Within r2SCAN with spin–orbit coupling, electrons in the conduction band of silver hexafluorotantalate in R-3 (remark: The electrons are so heavy that they may hop rather than move in bands, which the calculation assumes) is found to have a Seebeck coefficient S at T = 900 K and doping concentration 1e+18 cm⁻³ of -848 μV/K, a Seebeck coefficient S at T = 900 K and doping concentration 1e+19 cm⁻³ of -649 μV/K, a Seebeck coefficient S at T = 900 K and doping concentration 1e+20 cm⁻³ of -451 μV/K and a Seebeck coefficient S at T = 900 K and doping concentration 1e+21 cm⁻³ of -251 μV/K.